Simulation summary

crystal, symmetry, method, result
Pd3Bi, Pmmn, r²SCAN, states at the Fermi level per eV per atom of its element (Pd 4d) 0.35; states at the Fermi level per eV per atom of its element (Bi 6s) 0.15; states at the Fermi level per eV per atom of its element (Bi 6p) 0.46
LaCuAl, C2/m, r²SCAN, states at the Fermi level per eV per atom of its element (La 5d) 1.04; states at the Fermi level per eV per atom of its element (La 4f) 0.12; states at the Fermi level per eV per atom of its element (Cu 3d) 0.087; states at the Fermi level per eV per atom of its element (Al 3p) 0.45
VCo2Pt6, C2/m, r²SCAN, states at the Fermi level per eV per atom of its element (V 3d) 1.05; states at the Fermi level per eV per atom of its element (Co 3d) 1.00; states at the Fermi level per eV per atom of its element (Pt 5d) 0.52
Ta6NbPt, Amm2, r²SCAN, states at the Fermi level per eV per atom of its element (Ta 5d) 0.78; states at the Fermi level per eV per atom of its element (Nb 4d) 0.69; states at the Fermi level per eV per atom of its element (Pt 5d) 0.25
TaRu, Pmma, r²SCAN, states at the Fermi level per eV per atom of its element (Ta 5d) 0.51; states at the Fermi level per eV per atom of its element (Ru 4d) 0.28
V8Mo, I4/mmm, r²SCAN, states at the Fermi level per eV per atom of its element (V 3d) 1.22; states at the Fermi level per eV per atom of its element (Mo 4d) 0.51
Ba2Mg4InGe3, P-4m2, r²SCAN, states at the Fermi level per eV per atom of its element (Ba 5d) 0.30; states at the Fermi level per eV per atom of its element (In 5s) 0.11; states at the Fermi level per eV per atom of its element (In 5p) 0.55; states at the Fermi level per eV per atom of its element (Ge 4s) 0.022; states at the Fermi level per eV per atom of its element (Ge 4p) 0.46
Y6RhCu5, Cmmm, r²SCAN, states at the Fermi level per eV per atom of its element (Y 4d) 0.78; states at the Fermi level per eV per atom of its element (Rh 4d) 0.32; states at the Fermi level per eV per atom of its element (Cu 3d) 0.12
Li9Ge4, Cmcm, r²SCAN, states at the Fermi level per eV per atom of its element (Ge 4s) 0.020; states at the Fermi level per eV per atom of its element (Ge 4p) 0.50
CoNi3Pt, P21/m, r²SCAN, states at the Fermi level per eV per atom of its element (Co 3d) 0.89; states at the Fermi level per eV per atom of its element (Ni 3d) 1.31; states at the Fermi level per eV per atom of its element (Pt 5d) 0.73
Y3Rh2Si4, C2/m, r²SCAN, states at the Fermi level per eV per atom of its element (Y 4d) 0.67; states at the Fermi level per eV per atom of its element (Rh 4d) 0.44; states at the Fermi level per eV per atom of its element (Si 3p) 0.23
Tm6FeSb2, P-62m, r²SCAN+rVV10, states at the Fermi level per eV per atom of its element (Tm 5d) 0.71; states at the Fermi level per eV per atom of its element (Fe 3d) 0.25; states at the Fermi level per eV per atom of its element (Sb 5s) 0.012; states at the Fermi level per eV per atom of its element (Sb 5p) 0.11